{"compound": "Mg2Pt", "space_group": "I4/mcm", "method": "SevenNet-l3i5 (machine-learned potential)", "cell volume [Å³]": 229.7, "number of atoms in the cell": 12, "volume per atom [Å³]": 19.14}
{"compound": "BeF6InRb", "space_group": "P21/m", "method": "r²SCAN", "cell volume [Å³]": 229.9, "number of formula units Z": 2}
{"compound": "AlLa2Se6Ti", "space_group": "Fm-3m", "method": "PBEsol", "cell volume [Å³]": 929.8, "number of atoms in the cell": 40}
{"compound": "Al3PAsBi", "space_group": "Imm2", "method": "MACE-MPA-0 (machine-learned potential)", "cell volume [Å³]": 299.8, "number of atoms in the cell": 12}
{"compound": "Li2O3Si", "space_group": "Cmc21", "method": "PBEsol", "cell volume [Å³]": 235.8, "number of atoms in the cell": 24, "volume per atom [Å³]": 9.827}
{"compound": "CsO2Sc", "space_group": "Pna21", "method": "r²SCAN", "cell volume (16 atoms) [Å³]": 336.3}
{"compound": "GeTi2", "space_group": "P-62m", "method": "r2SCAN+rVV10", "cell volume [Å³]": 145.1, "number of atoms in the cell": 9, "volume per atom [Å³]": 16.12}
{"compound": "inverse trirutile Cr2WO6", "space_group": "P42/mnm", "method": "r2SCAN+U", "cell volume (Z = 2) [Å³]": 187.2}
{"compound": "HfCu3S4", "space_group": "P-43m", "method": "mBEEF", "cell volume [Å³]": 174.5, "number of formula units Z": 1, "volume per atom [Å³]": 21.82}
{"compound": "SrMgCu2Ga2", "space_group": "P-3m1", "method": "r2SCAN+SOC", "cell volume [Å³]": 117.1, "number of formula units Z": 1, "volume per atom [Å³]": 19.52}
{"compound": "CGe2Si", "space_group": "P-4m2", "method": "PET-MAD-S 1.6 (machine-learned potential)", "cell volume [Å³]": 65.37, "number of formula units Z": 1}
{"compound": "Fe2Ge2Sm", "space_group": "I4/mmm", "method": "r²SCAN", "cell volume [Å³]": 171.7, "number of atoms in the cell": 10}
{"compound": "CHf2S MAX phase", "method": "r²SCAN", "cell volume (8 atoms) [Å³]": 118.8, "volume per atom [Å³]": 14.85}
{"compound": "CdIn2La3Mg3Sc3", "space_group": "Imm2", "method": "MACE-MPA-0 (machine-learned potential)", "cell volume [Å³]": 640.8, "number of atoms in the cell": 24}
{"compound": "BCCo4Sc2Si2", "space_group": "Amm2", "method": "HSE06", "cell volume [Å³]": 223.6, "number of atoms in the cell": 20, "volume per atom [Å³]": 11.18}
{"compound": "Y4Co3NiSn2", "space_group": "Cm", "method": "r²SCAN", "cell volume (Z = 2) [Å³]": 411.6}
{"compound": "CsGaO4Si", "space_group": "P63", "method": "r²SCAN", "cell volume (Z = 2) [Å³]": 231.4}
{"compound": "C5Si3", "space_group": "Cm", "method": "HSE06", "cell volume [Å³]": 145.6, "number of atoms in the cell": 16}
{"compound": "CdCl2-type Cl2Ni", "method": "revTPSS", "remark": "it relaxed far from the starting structure", "cell volume (hexagonal axes) [Å³]": 225.1, "number of atoms in the cell": 9}
{"compound": "CuAl3", "space_group": "P4/mmm", "method": "PET-OMAD-S (machine-learned potential)", "cell volume [Å³]": 58.36, "number of formula units Z": 1}
{"compound": "YSb", "space_group": "P4/mmm", "method": "HSE06", "remark": "doubtful: it relaxed to a cell whose proportions differ from the given one's by over 8%", "cell volume [Å³]": 53.27, "number of atoms in the cell": 2}
{"compound": "F3InSn", "space_group": "Cm", "method": "r2SCAN+rVV10", "cell volume [Å³]": 192.4, "number of atoms in the cell": 10}
{"compound": "wurtzite BeO", "method": "PBE", "cell volume (Z = 2) [Å³]": 28.11}
{"compound": "B1 CaO", "method": "MACE-MPA-0+D3(BJ) (machine-learned potential)", "cell volume [Å³]": 109.6, "number of atoms in the cell": 8}
{"compound": "vacancy-ordered double perovskite Rb2SnCl6", "space_group": "Fm-3m", "method": "SevenNet-0 (machine-learned potential)", "cell volume (36 atoms) [Å³]": 1146}
{"compound": "S3TeW2", "space_group": "P2/m", "method": "r2SCAN+D3(BJ)-ATM+SOC", "cell volume [Å³]": 240.3, "number of formula units Z": 2}
{"compound": "HfO4Sn", "space_group": "Pmn21", "method": "r2SCAN+rVV10", "cell volume (Z = 2) [Å³]": 147.0}
{"compound": "O5SbV", "space_group": "C2/c", "method": "PET-OMAD-S (machine-learned potential)", "cell volume (28 atoms) [Å³]": 408.1, "volume per atom [Å³]": 14.58}
{"compound": "B4N6ScY", "space_group": "Cm", "method": "PET-OMAD-S (machine-learned potential)", "cell volume (24 atoms) [Å³]": 194.1}
{"compound": "BaMg2S2Te", "space_group": "Immm", "method": "r²SCAN", "cell volume [Å³]": 316.8, "number of formula units Z": 2}
{"compound": "Ba2Sr2BeO5", "space_group": "P21/m", "method": "r²SCAN", "cell volume (20 atoms) [Å³]": 347.4}
{"compound": "InPd2Zr", "space_group": "Fm-3m", "method": "HSE06", "cell volume [Å³]": 284.7, "number of formula units Z": 4}